{"compound": "Ti4CuO2", "space_group": "Cmcm", "system": "(130) surface", "method": "r²SCAN", "surface energy [J/m2]": 1.68}
{"compound": "IrSiTe (001) surface", "space_group": "P2₁/c, #14", "system": "5.8 Å thick layer", "method": "LAK", "remark": "doubtful: it includes the strain energy of another functional's geometry", "surface energy [J/m2]": 0.90}
{"compound": "Sr₂SnO₄ (001) surface", "space_group": "P4₂/ncm, #138", "method": "r²SCAN", "surface energy [J/m2]": 0.84}
{"compound": "RbNa₂Bi (010) surface", "space_group": "Pmmn, #59", "system": "10.8 Å thick layer", "method": "r²SCAN", "surface energy [J/m2]": 0.28}